DFT results

Calculations on β-InSe with perturbation theory (r²SCAN) yield an ion-clamped dielectric constant passed to AMSET of 7.1.